Calculated properties

- LuBiO4 [P4/nbm], interstitial Cl: r2SCAN, against HSE06's band edges EC − ED 0.05 eV, energy of the defect's acceptor level (E_VBM = 0) 1.97 eV, min(ET − EV, EC − ET) for the deepest defect level 0.97 eV
- ordered Ga0.25Al1.75O3 [R-3, no. 148], Cr interstitial (Cr_i): r2SCAN, against HSE06's band edges EC − ED 1.02 eV, energy of the defect's acceptor level (E_VBM = 0) 6.38 eV, min(ET − EV, EC − ET) for the deepest defect level 3.68 eV
- La3Y5Mg4Te4Se12 [Pm, no. 6], substitutional Ca on the Y site (Ca_Y): r2SCAN, against HSE06's band edges EC − ED 2.64 eV, energy of the defect's acceptor level (E_VBM = 0) 0.29 eV, min(ET − EV, EC − ET) for the deepest defect level 0.29 eV, peak position of the acceptor luminescence band 1.97 eV, classical energy barrier to non-radiative capture at the defect 1.99 eV
- LaBiO3 [R3c, no. 161], Bi-on-La antisite defect (Bi_La): r2SCAN, against HSE06's band edges EC − ED 3.39 eV, energy of the defect's acceptor level (E_VBM = 0) 3.05 eV, min(ET − EV, EC − ET) for the deepest defect level 1.34 eV
- Zr2TiO6 [P42/mnm], Fe on Zr's site: r2SCAN, against HSE06's band edges EC − ED 3.17 eV, energy of the defect's acceptor level (E_VBM = 0) 1.16 eV, min(ET − EV, EC − ET) for the deepest defect level 1.30 eV
- scheelite ErVO4, H interstitial (H_i): r2SCAN, against HSE06's band edges (remark: 4f levels left out) EC − ED 1.26 eV, min(ET − EV, EC − ET) for the deepest defect level 1.26 eV, formation energy of H_i⁺ at the VBM relative to H2 gas -1.73 eV
- YAl7N8 [Cm, no. 8], substitutional Fe on the Al site (Fe_Al): r2SCAN, against HSE06's band edges EC − ED 3.55 eV, energy of the defect's acceptor level (E_VBM = 0) 3.05 eV, defect luminescence band maximum 2.42 eV, classical energy barrier to non-radiative capture at the defect 2.31 eV
- Sr3GeN3 [R-3, no. 148], substitutional C on the N site (C_N): a hydrogen-like model (on r2SCAN+rVV10's band mass) (remark: a hydrogen-like estimate) EC − ED 0.06 eV
- SrLaAlGeO6 [R3, no. 146], Cu interstitial (Cu_i): r2SCAN, against HSE06's band edges EC − ED 0.75 eV, energy of the defect's acceptor level (E_VBM = 0) 4.50 eV, min(ET − EV, EC − ET) for the deepest defect level 2.36 eV
- Pb2Ti3O8 [C2/m], interstitial Zn: r2SCAN+rVV10, against HSE06's band edges EC − ED 0.18 eV, min(ET − EV, EC − ET) for the deepest defect level 0.34 eV
- YCu2ScTeSe3 [Pm], interstitial H: r2SCAN, against HSE06's band edges EC − ED 0.63 eV, min(ET − EV, EC − ET) for the deepest defect level 0.49 eV, energy of the defect's acceptor level (E_VBM = 0) 0.49 eV, H⁺ interstitial formation energy at the valence band edge 1.28 eV
- stannite-type Cu2ZnSnS4, Si interstitial (Si_i): r2SCAN, against HSE06's band edges EC − ED 0.71 eV, min(ET − EV, EC − ET) for the deepest defect level 0.44 eV
- LiRhSeS [R3m, no. 160], H interstitial (H_i): r2SCAN, against HSE06's band edges EC − ED 0.59 eV, energy of the defect's acceptor level (E_VBM = 0) 1.23 eV, min(ET − EV, EC − ET) for the deepest defect level 0.59 eV, formation energy of H_i⁺ at the VBM relative to H2 gas 0.39 eV
- Mg2C [Fm-3m, no. 225], Pd interstitial (Pd_i): r2SCAN, against HSE06's band edges EC − ED 0.52 eV, min(ET − EV, EC − ET) for the deepest defect level 0.59 eV
- BaGa2Sb2 [Pnma, no. 62], Fe interstitial (Fe_i): r2SCAN+rVV10, against HSE06's band edges EC − ED 0.06 eV, min(ET − EV, EC − ET) for the deepest defect level 0.06 eV
- rock-salt MgO, Cu interstitial (Cu_i): r2SCAN, against HSE06's band edges EC − ED 1.06 eV, min(ET − EV, EC − ET) for the deepest defect level 1.06 eV
- corundum-type Mg4Nb2O9, native Mg interstitial (Mg_i): r2SCAN, against HSE06's band edges EC − ED 0.97 eV, energy of the defect's acceptor level (E_VBM = 0) 4.62 eV, min(ET − EV, EC − ET) for the deepest defect level 0.97 eV
- ordered Ge0.125Si0.875 [P-43m, no. 215], H interstitial (H_i): r2SCAN, against HSE06's band edges EC − ED 0.30 eV, min(ET − EV, EC − ET) for the deepest defect level 0.30 eV, energy of the defect's acceptor level (E_VBM = 0) 0.67 eV, H⁺ interstitial formation energy at the valence band edge 1.58 eV
- Hg2Ge2AsP3 [C2, no. 5], F interstitial (F_i): r2SCAN, against HSE06's band edges EC − ED 0.12 eV, energy of the defect's acceptor level (E_VBM = 0) 0.36 eV, min(ET − EV, EC − ET) for the deepest defect level 0.12 eV
- Mg2TiGeO6 [R3, no. 146], F interstitial (F_i): r2SCAN, against HSE06's band edges EC − ED 2.60 eV, energy of the defect's acceptor level (E_VBM = 0) 2.44 eV, min(ET − EV, EC − ET) for the deepest defect level 2.44 eV